First-principles data

1. tetragonal As4CuGaSi2 (space group I-4): HSE06 hybrid DFT calculated E_gap 1.10 eV
2. orthorhombic AsCuK2 (space group Cmcm): HSE06 with spin-orbit coupling calculated E_gap 1.83 eV